Compound  Symmetry  Theory  Result
tetragonal LaScAs  P4/nmm  vdW-DF3-opt2  unit-cell volume (6 atoms) 145.4 Å³
cubic MgZrIrTl  F-43m  DFT-PBEsol  unit-cell volume (Z = 4) 287.8 Å³
orthorhombic Zr3AlN  Cmcm  r2SCAN+D3(BJ)  unit-cell volume 345.2 Å³; number of formula units Z 4
hexagonal LaPt2Ga  P63/mmc  DFT (r2SCAN)  unit-cell volume (8 atoms) 166.1 Å³
monoclinic Ge5Si  C2/m  hybrid DFT (HSE06)  unit-cell volume 537.9 Å³; number of atoms in the cell 24
rhombohedral KLaO2  R-3m  DFT (LDA)  unit-cell volume (hexagonal axes, Z = 3) 210.4 Å³
orthorhombic SnSi3O8  Immm  DFT-PBEsol  unit-cell volume 214.6 Å³; number of atoms in the cell 24
rhombohedral Hg4SeTe3  R3m  Stillinger-Weber (force field)  unit-cell volume (hexagonal axes, 24 atoms) 773.9 Å³